- Cr2TbKO8 in P212121, orthorhombic: DFT-r2SCAN hole mass (along a) 15 m_e, hole mass (along b) 18 m_e, hole mass (along c) 34 m_e
- Hf2ON2 in P1: DFT-r2SCAN hole mass (at 9° from [110]) 1.6 m_e, hole mass (at 21° from [101]) 4.0 m_e, hole mass (at 18° from [1−1−1]) 5.2 m_e
- Rb2AgCl3 in Pnma: r2SCAN+rVV10 hole mass (along b) 2.4 m_e
- Hg3GeTe2F6 in P-3m1: r2SCAN+rVV10 hole mass (in the ab plane) 1.1 m_e, hole mass (along c) 5.4 m_e
- In3ZnAsSe4 in P1, triclinic: r2SCAN+rVV10 hole mass (at 21° from [1−10]) 0.32 m_e, hole mass (at 16° from [11−1]) 1.1 m_e, hole mass (at 9° from [111]) 1.6 m_e
- Ti2ZrPb3O9 in Cm, monoclinic: DFT-r2SCAN hole mass (along b) 0.47 m_e, hole mass (at 22° from [10−1]) 0.50 m_e, hole mass (along [101]) 1.2 m_e
- ScCoNaCl6 in P-31c, trigonal: r2SCAN+U hole mass (in the ab plane) 5.3 m_e, hole mass (along c) 22 m_e
- VO2 in P4/ncc: r2SCAN+U hole mass (in the ab plane) 7.3 m_e, hole mass (along c) 1.5 m_e
- Li2AmSiO4 in I-42m: DFT-r2SCAN hole mass (in the ab plane) 25 m_e, hole mass (along c) 29 m_e
- βII-lithium cobalt silicate: r2SCAN+U hole mass (along a) 8.5 m_e, hole mass (along c) 14 m_e
- HoPr2K3Te6 in C2/m, monoclinic: r2SCAN+rVV10 hole mass (along a) 0.40 m_e, hole mass (along b) 0.40 m_e, hole mass (normal to the ab plane) 2.1 m_e
- BiGeSbO6 in P-31c, trigonal: DFT-r2SCAN hole mass (in the ab plane) 0.80 m_e, hole mass (along c) 0.49 m_e
- Bi2Rb3Br3Cl6 in P321, trigonal: r2SCAN+rVV10 hole mass (in the ab plane) 2.5 m_e, hole mass (along c) 0.64 m_e
- PuRb2S3 in C2/m, monoclinic: r2SCAN+rVV10 hole mass (along b) 4.8 m_e, hole mass (at 2° from a) 6.4 m_e, hole mass (at 2° from the normal to the ab plane) 15 m_e
- Ag6BrF7 in R3, rhombohedral: DFT-r2SCAN hole mass (in the ab plane) 1.5 m_e, hole mass (along c) 8.9 m_e
- technetium tetraiodide (TcI4) in P2/c, monoclinic: r2SCAN+rVV10 hole mass (at 8° from the normal to the ab plane) 1.7 m_e, hole mass (along b) 4.0 m_e, hole mass (at 8° from a) 7.0 m_e